Computed values

CsCdSbS3 (P2_1/m) by r2SCAN+rVV10 → number of electrons in occupied 5p states per Sb atom 2.3, number of electrons in occupied 3p states per S atom 4.9, mean energy of the filled sulfur 3p states measured from the valence band edge -1.87 eV
C9H21P (P-1) by r2SCAN+rVV10 → number of electrons in occupied 2p states per C atom 3.3, mean energy of the filled carbon 2p states measured from the valence band edge -5.03 eV, number of electrons in occupied 1s states per H atom 0.7, mean energy of the filled hydrogen 1s states measured from the valence band edge -5.07 eV, number of electrons in occupied 3p states per P atom 3.0, mean energy of the filled phosphorus 3p states measured from the valence band edge -2.69 eV
C10H18FNO3 (P2_1) by r2SCAN+rVV10 → number of electrons in occupied 2p states per N atom 3.5, mean energy of the filled nitrogen 2p states measured from the valence band edge -4.65 eV, number of electrons in occupied 2p states per F atom 5.4, mean energy of the filled fluorine 2p states measured from the valence band edge -4.63 eV
Zr2RhAu (Amm2) by DFT (r2SCAN) → number of electrons in occupied 4d states per Zr atom 3.0, band center ε_4d − EF of occupied Zr states -2.42 eV, number of electrons in occupied 4d states per Rh atom 8.3, band center ε_4d − EF of occupied Rh states -2.89 eV, number of electrons in occupied 5d states per Au atom 9.4, band center ε_5d − EF of occupied Au states -5.91 eV
Sc3RhGa2AlGe2 (Amm2) by DFT (r2SCAN) → number of electrons in occupied 4p states per Ga atom 2.3, band center ε_4p − EF of occupied Ga states -4.02 eV, number of electrons in occupied 3p states per Al atom 2.2, band center ε_3p − EF of occupied Al states -4.14 eV, number of electrons in occupied 4s states per Ge atom 1.3, band center ε_4s − EF of occupied Ge states -9.52 eV
K9O2Br3F (P-3m1) by r2SCAN+rVV10 → number of electrons in occupied 3p states per K atom 5.9, band center ε_3p − EF of occupied K states -16.51 eV, number of electrons in occupied 2p states per O atom 5.4, band center ε_2p − EF of occupied O states -2.82 eV, number of electrons in occupied 4p states per Br atom 5.7, band center ε_4p − EF of occupied Br states -6.13 eV
V2CoPt3 (Cmmm) by DFT (r2SCAN) → number of electrons in occupied 3d states per V atom 3.8, band center ε_3d − EF of occupied V states -2.10 eV, number of electrons in occupied 3d states per Co atom 7.7, band center ε_3d − EF of occupied Co states -2.61 eV, number of electrons in occupied 5d states per Pt atom 8.9, band center ε_5d − EF of occupied Pt states -4.25 eV
C19H16N4O (Cc) by r2SCAN+rVV10 → number of electrons in occupied 2p states per N atom 3.4, mean energy of the filled nitrogen 2p states measured from the valence band edge -5.76 eV
NiCoP2O7 (C2) by r2SCAN+U → number of electrons in occupied 3d states per Ni atom 8.2, mean energy of the filled nickel 3d states measured from the valence band edge -2.59 eV, number of electrons in occupied 3d states per Co atom 7.1, mean energy of the filled cobalt 3d states measured from the valence band edge -2.34 eV, number of electrons in occupied 3p states per P atom 1.1, mean energy of the filled phosphorus 3p states measured from the valence band edge -6.16 eV
ZnCoIrO6 (P-31c) by r2SCAN+U → number of electrons in occupied 3d states per Zn atom 9.9, band center ε_3d − EF of occupied Zn states -4.97 eV, number of electrons in occupied 3d states per Co atom 7.1, band center ε_3d − EF of occupied Co states -2.65 eV, number of electrons in occupied 5d states per Ir atom 6.0, band center ε_5d − EF of occupied Ir states -5.26 eV
Y2Ni2Pt5Al (P4/mbm) by DFT (r2SCAN) → number of electrons in occupied 3p states per Al atom 2.2, band center ε_3p − EF of occupied Al states -3.61 eV
La2Cu2Ga (Immm) by DFT (r2SCAN) → number of electrons in occupied 5d states per La atom 2.3, band center ε_5d − EF of occupied La states -1.93 eV, number of electrons in occupied 4f states per La atom 0.2, band center ε_4f − EF of occupied La states -1.47 eV, number of electrons in occupied 3d states per Cu atom 9.7, band center ε_3d − EF of occupied Cu states -3.30 eV